We ran HSE06 on ZnCdCu2F8 (space group I422) (remark: another spin order may be lower) and found that its total magnetic moment per formula unit is 2.00 μB.
When PtCoNi (space group P3m1) is calculated with r2SCAN (remark: another spin order may be lower), the total magnetic moment per formula unit is 2.95 μB.
When NpAsSe (space group P4/nmm) is calculated with WC (remark: another spin order may be lower), the total magnetic moment per formula unit is 3.60 μB.
When Zn3MoO5 (space group Cmc21) is calculated with r2SCAN, the total magnetic moment per formula unit is 0.00 μB.
We ran r2SCAN+rVV10 on VNi6Al (space group Fm-3m) (remark: the magnetic order is undecided) and found that its total magnetic moment per formula unit is 0.14 μB.
When Na2Ca2V3O10 (space group I4/mmm) is calculated with PBE+U (remark: another spin order may be lower), the total magnetic moment per formula unit is 0.95 μB.
We ran r2SCAN on K2TiGeSe4 (space group I-42m) and found that its total magnetic moment per formula unit is 0.00 μB.
When URhIn (space group P-62m) is calculated with PBEsol (remark: other calculations of this phase find no net moment), the total magnetic moment per formula unit is 1.85 μB.
When Cu2Al2Te3S (space group C2) is calculated with r2SCAN+rVV10, the total magnetic moment per formula unit is 0.00 μB.
We ran r2SCAN on ZrNiB2 (space group Cmcm) and found that its total magnetic moment per formula unit is 0.00 μB.
We ran TM on ErPtO2 (space group R-3m) (remark: another spin order may be lower) and found that its total magnetic moment per formula unit is 3.02 μB.
When Ca3GdNP2 (space group Immm) is calculated with PBEsol (remark: another spin order may be lower), the total magnetic moment per formula unit is 7.0 μB.
We ran WC on Mn2NiHgAl4 (space group Pmmm) (remark: another spin order may be lower) and found that its total magnetic moment per formula unit is 4.32 μB.
When thallium hexafluoroaluminate (space group Fm-3m) is calculated with r2SCAN, the total magnetic moment per formula unit is 0.00 μB.
We ran r2SCAN+rVV10 on bismuth orthoborate (space group R3m) and found that its total magnetic moment per formula unit is 0.00 μB.
When PdClF (space group P21/c) is calculated with r2SCAN, the total magnetic moment per formula unit is 0.00 μB.